r2SCAN run on monoclinic Cu₂MgSiSeSTe₂ (Cm) finished: me* = 0.22 mₑ
HSE06 run on Mg4ZnCdO6 (C2), -1% uniaxial strain along [010] finished: me* = 0.31 mₑ